Calculations on PdCu4Au (F-43m, cubic) with r²SCAN yield a shear modulus of 51.2 GPa, a Young's modulus of 139 GPa, a Poisson ratio of 0.36, a density of 11.8 g/cm³, a hydrostatic bulk modulus of 162 GPa and a universal anisotropy index of 0.23.